DFT results

[GFN1-xTB (tight binding)] SnSi₅ (I4̄m2): cell volume V = 280.7 Å³, number of atoms in the cell = 12
[r²SCAN] Zr₂P₃S (P4mm): unit-cell volume (Z = 1) = 101.9 Å³, volume per atom = 16.99 Å³
[r²SCAN] BaPtS (P63/mmc): unit-cell volume = 142.4 Å³, number of formula units Z = 2
[r²SCAN] KRu₂As₂ (I4/mmm): cell volume V = 215.7 Å³, number of atoms in the cell = 10, volume per atom = 21.57 Å³